glassy Zr$_{0.57}$Nb$_{0.43}$O$_{2.21}$ was studied in r²SCAN+rVV10 (remark: a learned potential made the glass), where its mass density equals 5.149 g/cm^3, its Young's modulus of elasticity equals 111.354 GPa, its average coordination number of the cations equals 6.337, its average nearest-neighbor bond length equals 2.079 Å and its formation energy per atom equals -3.287 eV per atom.
Within r²SCAN+rVV10, C$_4$H$_2$ClF$_6$N$_3$O (P$\bar{1}$) is found to have a mean C Bader volume of 4.8 Å3, a mean H Bader volume of 2.8 Å3, a mean O Bader volume of 16.0 Å3, a mean N Bader volume of 12.9 Å3, a mean Cl Bader volume of 29.4 Å3 and a mean F Bader volume of 14.8 Å3.